formula & functional & result \\
\hline
Pm$\bar{3}$m ScAl$_{3}$ (111)/Fm$\bar{3}$m Al (111) junction & r²SCAN+rVV10 & work of separation W$_{sep}$ 2.03 J/m2; shortest film–substrate distance 2.63 Å; ΔΦ (ScAl$_{3}$ relative to Al) 0.232 eV \\
Fd$\bar{3}$m ZnCr$_{2}$O$_{4}$ (111)/P6$_{3}$/mmc MoSe$_{2}$ (0001) junction & r²SCAN+rVV10 & work of separation W$_{sep}$ 0.281 J/m2; shortest film–substrate distance 2.74 Å; interfacial dipole energy 0.272 eV \\